Calculations on monoclinic Ti6Ni5Zn (C2/m, No. 12) with DFT-r2SCAN yield a total magnetic moment per atom of 0.27 μB per atom.
Calculations on monoclinic NaAg2F6 (C2/c, No. 15) with DFT-r2SCAN yield a total magnetic moment per atom of 0.00 μB per atom.
With DFT-r2SCAN, we obtain for the (3 1 1) surface of cubic LiCuBe4 (F-43m, No. 216) a surface energy per unit area of 2.11 J m-2.
With r²SCAN + spin-orbit coupling, we obtain for tetragonal SrSe2 (I4/mcm, No. 140) (remark: The undoped crystal's own electrons and holes change the coefficient by 10 μV/K or more up to 10¹⁸ per cm³ at 900 K, and the second set's often at heavier doping and lower temperature too. Those values hang on the gap, and on giving electrons and holes the same relaxation time. r2SCAN usually makes a gap too narrow. HSE06 gives these bands a gap of 1.47 eV) an intrinsic Seebeck coefficient at 600 K with DOS scattering of 619 uV/K and an intrinsic Seebeck coefficient at 900 K with DOS scattering of 438 uV/K.
With DFT-r2SCAN, we obtain for Sr2IrAuC (P4/mmm) a D(E_F) of 0.33 per eV per atom.
With DFT-HSE06, we obtain for chalcopyrite AgGaS2 (I-42d) a theoretical E_g (direct) of 2.29 eV. Measurements on AgGaS2 (I-42d) find a band gap of 2.73 eV.
With DFT-r2SCAN, we obtain for monoclinic MnIr2Ga8 (C2/m, No. 12) a C46 of -0.6 GPa.
With r²SCAN+U+rVV10, we obtain for MnIn5Br8 (R3m) a spin splitting between the valence band edges of 0.19 eV and a spin splitting between the conduction band edges of 1.91 eV.
With DFT-r2SCAN, we obtain for orthorhombic La2PdCuZn4 (Amm2, No. 38) an unscreened plasma frequency of 3.36 eV, a root mean square (RMS) electron velocity on the Fermi surface of 4.60 ×10⁵ m/s, a ρλ of 21.5 ×10⁻¹⁶ Ω m², a smallest intraband plasma frequency of 2.71 eV, a max. plasma freq. of 3.85 eV and a best-axis ρλ of 17.6 ×10⁻¹⁶ Ω m².
Calculations on orthorhombic Al5P2As2Sb (Imm2, No. 44) with r²SCAN0+SOC yield a theoretical min. direct gap of 2.092 eV.
Calculations on C13H11BrF3NO4 (P-1) with r²SCAN+rVV10 yield a Bader partial charge averaged over C sites of 0.51 e, a Bader partial charge averaged over H sites of 0.12 e, a Bader partial charge averaged over O sites of -1.17 e, a Bader partial charge averaged over N sites of -1.24 e, a Bader partial charge averaged over Br sites of -0.03 e and a Bader partial charge averaged over F sites of -0.68 e.
Calculations on trigonal RbSrHoBr6 (P-31c, No. 163) with r²SCAN+rVV10 yield a shortest Ho–Br bond length of 2.78 Å, a shortest Sr–Br bond length of 3.03 Å and a shortest Rb–Br bond length of 3.38 Å.
Calculations on rhombohedral MgCu6Al8 (R-3, No. 148) with DFT-r2SCAN yield a magnesium electric field gradient (V_zz) of 2.56 ×10²¹ V/m², a (V_xx − V_yy)/V_zz at the Mg site of 0.00, a Mg quadrupolar coupling magnitude of 12.3 MHz, a frequency of the uppermost Mg NQR line of 3.69 MHz, a copper electric field gradient (V_zz) of -0.46 ×10²¹ V/m² and a (V_xx − V_yy)/V_zz at the Cu site of 0.66.
Calculations on K2Sm2USe6 (C2/m) with r²SCAN+rVV10 yield a Bader partial charge averaged over K sites of 0.82 e, a Bader partial charge averaged over Sm sites of 1.87 e, a Bader partial charge averaged over U sites of 2.01 e and a Bader partial charge averaged over Se sites of -1.23 e.
With PBEsol+DMFT, we obtain for tetragonal Ti8W (I4/mmm, No. 139) a maximum long-time d-shell magnetic moment in the paramagnetic phase of 0.345 μ_B, a maximum short-time (τ = 0) d-shell moment of 1.709 μ_B and a quasiparticle mass enhancement of 1.259.
Calculations on the (1 1 0) surface of tetragonal W2IrPt (P4/mmm, No. 123) (d_slab = 7.7 Å) with DFT-r2SCAN yield a surface energy per unit area of 3.23 J m-2.
With DFT-r2SCAN, we obtain for monoclinic La8Ga2Sn (C2/m, No. 12) a ρλ along the worst axis of 39.8 ×10⁻¹⁶ Ω m².
With DFT-r2SCAN, we obtain for hexagonal Re3N (P-6m2, No. 187) a Drude plasma frequency of 6.3 eV, a r.m.s. band velocity at the Fermi level of 0.66 ×10⁶ m/s, a D(E_F) including both spins of 0.41 per eV per atom, a total e–ph coupling constant of 0.49, an electron–phonon transport coupling constant λ_tr of 0.53 and an energy below which phonons contribute 50% of the transport coupling constant λ_tr of 22 meV.
Calculations on cubic SrAu5 (F-43m, No. 216) with DFT-r2SCAN yield an average Bader volume per Sr atom of 16.8 Å³ and an average Bader volume per Au atom of 21.2 Å³.
Calculations on tetragonal Ac2NiO4 (I4/mmm, No. 139) with r²SCAN+U yield a phonon free energy F_ph(50 K) of 47 meV atom⁻¹, a phonon free energy F_ph(100 K) of 44 meV atom⁻¹, a phonon free energy F_ph(200 K) of 29 meV atom⁻¹, a phonon free energy F_ph(298 K) of 5 meV atom⁻¹, a phonon free energy F_ph(600 K) of -108 meV atom⁻¹ and a phonon free energy F_ph(1000 K) of -316 meV atom⁻¹.
Calculations on tetragonal Li2SrSnO4 (I-42m, No. 121) with DFT-r2SCAN yield a theoretical band gap of 3.50 eV.
With DFT-r2SCAN, we obtain for tetragonal V2FePt (P4/mmm, No. 123) an unscreened plasma frequency of 4.52 eV, a root mean square (RMS) electron velocity on the Fermi surface of 3.86 ×10⁵ m/s, a ρλ of 9.81 ×10⁻¹⁶ Ω m², a smallest intraband plasma frequency of 2.57 eV, a max. plasma freq. of 5.23 eV and a best-axis ρλ of 7.21 ×10⁻¹⁶ Ω m².
Calculations on the (0 0 1) surface of monoclinic Co2Ir (Cm, No. 8) (outermost layer Co, subsurface Ir and Co and, on the other side, outermost layer Ir, subsurface Co and Co) with DFT-r2SCAN yield a mean specific surface energy of 2.38 J m-2 and an average of the principal surface stresses (mean of both faces, tension positive) of 3.6 N/m.
With r²SCAN+rVV10, we obtain for tetragonal YIn2Bi (P4/mmm, No. 123) (remark: metallic, and in good metals electrons carry most of the heat) a B/G ratio of 3.40, a longitudinal acoustic velocity of 3.14 km s⁻¹, a transverse elastic wave velocity v_t of 1.44 km s⁻¹, an average speed of sound of 1.63 km s⁻¹, a Debye characteristic temperature of 163 K and an amorphous limit of the lattice thermal conductivity of 0.38 W/(m K).
With rev-vdW-DF2, we obtain for a 2D form of PbAt2 (bilayer, 0° twist, At over deeper-lying At) an adhesion energy between the two layers of 0.204 J m-2.
With DFT-r2SCAN, we obtain for the (11-26) surface of rhombohedral NbMo6 (R-3m, No. 166) a surface energy per unit area of 3.32 J m-2.
With r²SCAN with HSE06 band edges, we obtain for a missing F atom (V_F) in monoclinic Cd(HF)(AsF6)2 (P21/c, No. 14) (Wyckoff site 4e at 0.35, 0.72, 0.16, growth conditions giving the lowest defect formation energy) (remark: From another starting structure this defect rearranged the whole cell, so a lower form exists, its energies are upper limits, and its levels may be wrong) a defect formation energy with E_F halfway between the VBM and CBM of 0.56 eV.
With r²SCAN with HSE06 band edges, we obtain for Sm on Na's site in Na2UF8 (I4/mmm) (remark: further charges may be stable; 4f levels left out) a trap level E_t − E_v (+/2+) of 2.96 eV, a trap depth E_c − E_t (+/2+) of 1.70 eV, a trap level E_t − E_v (0/+) of 3.41 eV and a trap depth E_c − E_t (0/+) of 1.25 eV.
With DFT-HSE06, we obtain for MnAuInTe3 (Pnma) a theoretical band gap of 0.00 eV.
Calculations on a Te-on-Hg antisite (Te_Hg) in tetragonal HgBeTe2 (I-42d, No. 122) with r²SCAN+rVV10 with HSE06 band edges yield a trap level E_t − E_v (+/2+) of 0.09 eV, a trap depth E_c − E_t (+/2+) of 1.81 eV, a trap level E_t − E_v (0/+) of 0.44 eV, a trap depth E_c − E_t (0/+) of 1.46 eV, a trap level E_t − E_v (-/0) of 1.33 eV and a trap depth E_c − E_t (-/0) of 0.57 eV.
Calculations on tetragonal Ti3Cu4 (I4/mmm, No. 139) (uniaxial strain ∥ [110]: -0.75%) with SOGGA yield a total magnetic moment per atom of 0.05 μB per atom.
With PET-OMAD-S+D3(BJ) (machine-learned potential), we obtain for LiZrRhPb (F-43m) a bulk modulus K of 135 GPa.